DFT-PBEsol run on Sn₃Ge₃N₈ [R3] finished: unit cell volume (hexagonal axes) = 547.2 Å³, number of formula units Z = 3
DFT (LDA) run on magnesium cadmium mercury oxide (MgCd₂HgO₄) [R3m] finished: unit-cell volume (hexagonal axes, 24 atoms) = 360.5 Å³
DFT-r2SCAN run on Ba₇Sr₆Hg(O₂)₁₄ [P1̄] finished: cell volume V = 665.7 Å³, number of formula units Z = 1
rev-vdW-DF2 run on SnGeF₄ [Aem2] finished: volume of the unit cell = 410.2 Å³, number of formula units Z = 4